trirutile Ta2ZnO6 was studied in BSE on r²SCAN, where its O K-edge XLD equals 0.53 Mb and its energy of the first O K-edge peak below the conduction band minimum (BSE) equals 0.6 eV.

rhombohedral YOF [#166] was studied in BSE on r²SCAN, where its O K-edge XLD equals 1.45 Mb and its energy of the first O K-edge peak below the conduction band minimum (BSE) equals 1.5 eV.

CrZnO4 [#63] was studied in BSE on r²SCAN, where its O K-edge XLD equals 3.63 Mb and its energy of the first O K-edge peak below the conduction band minimum (BSE) equals 2.6 eV.

Within BSE on r²SCAN, calcite-type GaBO3 [R-3c] is found to have an O K-edge XLD of 2.86 Mb and an energy of the first O K-edge peak below the conduction band minimum (BSE) of 0.2 eV.